bismuth triiodide (BiI3) (P-31m, No. 162), tin on the bismuth site (Sn_Bi) | DFT-HSE06 | E(+1/0) - E_VBM: 1.03 eV | donor ionization energy (+1/0): 1.85 eV | acceptor ionization energy (0/−1): 1.20 eV | E_CBM - E(0/−1): 1.68 eV